DFT results

r²SCAN+rVV10 with HSE06 band edges run on AgLaCaTe3 (P21/m), silver vacancy, at the defect's most favorable μ limit finished: formation energy E_f of the defect with charge 0 for a Fermi level at the top of the valence band = 1.12 eV, formation energy E_f of the defect with charge -1 for a Fermi level at the top of the valence band = 1.15 eV
r²SCAN+rVV10 run on hexagonal WC(10-10)/rhombohedral PdCoO2(01-15) junction finished: work of separation = 3.47 J/m², minimum interfacial distance = 1.45 Å, contact potential difference Φ(WC) − Φ(PdCoO2) = 1.21 eV
r²SCAN+rVV10 run on Zn0.514Hg0.486Te (F-43m), substitutionally disordered alloy finished: heat of mixing = 8.8 meV/atom, interaction parameter of mixing Ω_mix = 0.070 eV per shared site, ρ = 6.90 g/cm3, V/V_Vegard − 1 = -0.4 %
r²SCAN with HSE06 band edges run on SnGeO4 (Cmmm), Ge vacancy, in the growth that favours it most finished: formation energy E_f of the defect with charge +2 for a Fermi level at the top of the valence band = 6.18 eV, formation energy E_f of the defect with charge 0 for a Fermi level at the top of the valence band = 8.06 eV, formation energy E_f of the defect with charge -3 for a Fermi level at the top of the valence band = 13.84 eV, formation energy E_f of the defect with charge -4 for a Fermi level at the top of the valence band = 16.36 eV
r²SCAN+rVV10 run on Cs8K8Pb15IrCl48 (P1) finished: B_0 = 24 GPa
r²SCAN+rVV10 run on cubic AuZn(110)/tetragonal InGaP2(112) [zincblende (110)] junction finished: minimum interfacial distance = 2.36 Å, interface dipole potential = 0.000880 eV
PBEsol+DMFT run on WCuS4 (P2/c), P = 6 GPa finished: maximum long-time d-shell magnetic moment in the paramagnetic phase = 0.026 μ_B, maximum short-time (τ = 0) d-shell moment = 0.515 μ_B, quasi-particle mass in units of the bare band mass = 1.010
DFT-r2SCAN run on Ga4Au3IrCa2 (P-4m2) finished: calculated E_g = 0.0 eV
r²SCAN+rVV10 run on SnCa5Se6 (C2/m), at T = 600 K finished: median mean free path of heat-carrying phonons = 22 nm, median v_g of heat-carrying phonons = 2.3 km/s, median τ_ph (heat carriers) = 8.1 ps
r²SCAN+rVV10 with HSE06 band edges run on Fm-3m TiC(100) on Fd-3m Lu2Ti2O7(100) (remark: this method failed a lab check: a barrier's change between two metals on one substrate) finished: n-type barrier height = 0.60 eV, p-type barrier height = 3.67 eV
DFT-r2SCAN run on CuZr6Te2 (P-62m) finished: formation energy = -0.6 eV atom⁻¹
DFT-r2SCAN run on Ag3Pd2Mg3 (P-62m) finished: B_0 = 86 GPa
r²SCAN+rVV10 run on BaGeS3 (P21/c) finished: elastic stiffness C11 = 32.7 GPa, elastic stiffness C12 = 19.7 GPa, elastic stiffness C13 = 28.3 GPa, elastic stiffness C22 = 85.1 GPa, elastic stiffness C23 = 20.6 GPa, elastic stiffness C33 = 59.8 GPa
r²SCAN+rVV10 run on Th3AuAsSe (Imm2) finished: formation energy = -1.3 eV atom⁻¹
DFT-PBEsol run on Al2GaP2As (I-4m2), (001) biaxial strain, ε = +4.5% finished: strain energy = 29.99 meV/atom, mean in-plane normal stress in the tension-positive convention = 4.826 GPa
r²SCAN+rVV10 run on amorphous Se55Ge23Sb22 (remark: a learned potential made the glass) finished: mass density = 4.954 g/cm3, Young's modulus E = 20.924 GPa, mean coordination number (MCN) = 2.743, mean nearest-neighbour bond distance = 2.543 Å, ΔE_form = -0.153 eV atom⁻¹